compound, symmetry, system, theory, remark, specific surface energy [J/m2]
hexagonal GaMnPt(0001) surface, "P6_3/mmc, #194", "terminated by half a layer of Mn, with PtGa beneath", DFT (r2SCAN), -, 1.2
Ni2P3Ti4(010) surface, "Amm2, #38", 16.1 Å thick layer, HSEsol, doubtful: it includes the strain energy of another functional's geometry, 2.5
GdKS2(11-20) surface, "R-3m, #166", 4.0 Å thick layer, DFT (PBEsol), -, 0.6
Hf2NZn(10-10) surface, "P6_3/mmc, #194", -, DFT (r2SCAN), -, 1.7
Fe8Mn(411) surface, "I4/mmm, #139", -, DFT (r2SCAN), -, 2.5
Cu2Ge2Y(116) surface, "I4/mmm, #139", -, r2SCAN+rVV10, -, 1.4
Co5FeGe3(10-12) surface, "P6_3/mcm, #193", -, DFT (r2SCAN), -, 1.5
Dy9H11S8(10-11) surface, "R-3m, #166", -, r2SCAN+rVV10, -, 1.1